Computed values

crystal  space group  system  theory  remark  net magnetic moment μ [μB/atom]  measured
BaSr2Fe2N4  Immm  -  r²SCAN  -  0.00  -
La3AgIn2Se8  Pmc21  -  r²SCAN  -  0.00  -
Eu₂MgTaO₆  P2₁/c, #14  -  r²SCAN  -  1.30  -
Y₆PdSi₂  P6̄2m, #189  -  r²SCAN  -  0.33  -
Rb₃Ag₄F₁₂  Im3̄m, #229  -  r²SCAN  -  0.00  -
MnCo₂AlC  P4/mmm, #123  -  r²SCAN  -  0.00  -
MnC₁₂N₄H₈Se₂Cl₂  P1̄, #2  -  r2SCAN+rVV10  -  0.00  -
In2SiF6  Fm-3m  -  PBE0  -  0.00  -
Cu₂InO₄  I4₁/a, #88  -  r²SCAN  -  0.00  -
SrZnSnSe₄  I222, #23  -  r2SCAN+rVV10  -  0.00  -
Mn₂RuGa  P4/mmm, #123  -  GGA-PBEsol  not the ground state  1.17  Mn2RuGa (C1b, F-43m): saturation moment per atom = 0.1 μB (cubic film)
Li₂CuPO₄  P3₂21, #154  -  HSE06  -  0.00  -
CoNiAgIr  Pmm2, #25  in the CoNiAgCu lattice  r²SCAN  -  0.83  -
Co2Ag2Ir3  Cm  +1.6% biaxial strain in the (001) plane, other dimensions held  r²SCAN  -  0.83  -
FeMn₂Ni  P2/m, #10  in the FePd₂Ni lattice  r2SCAN+SOC  -  2.77  -
Cu₂Cr₃TiSe₈  R3̄m, #166  -  r²SCAN  -  0.60  -
La21Mn8Si7C12  Fm-3m  -  r²SCAN  -  0.25  -
Ca₅Y₃Mn₃Ti₅O₂₄  P1, #1  -  r2SCAN+U  -  0.30  -
Mo₉NiSi₆  I4̄2m, #121  -  r²SCAN  -  0.00  -
CoPt5P  P4/mmm  -  r²SCAN  -  0.00  -
MnIr2Al3  P4/mmm  -  HSE06  -  0.54  -
LaY₃Mn₄Si₄  P4mm, #99  -  r2SCAN+rVV10  -  0.00  -
Fe2Al  P-3m1  -  LAK  -  1.67  -
TlCrSnCl₆  P312, #149  -  r2SCAN+U+rVV10  -  0.00  -
HfZr₂FeCu₂Al₃  Amm2, #38  -  r²SCAN  -  0.00  -
Mg₂SnGeP₄  I4̄, #82  -  HSE06  -  0.00  -
Pt₂B  Pnnm, #58  -  r²SCAN  -  0.00  -
Sc₄RhIn  P4/mmm, #123  -  r²SCAN  -  0.42  -
OsBr6Cl  C2/c  -  r2SCAN+rVV10  -  0.00  -
Ir₂Rh  -  thin (001)-oriented layer, around 11 angstroms thick, outermost rhodium swapped out for cobalt  v2-sregTM  -  0.28  -
Co₄Pt₃  I4/mmm, #139  -  r²SCAN  -  1.25  -
VAs  Cmcm, #63  -  r²SCAN  -  0.00  -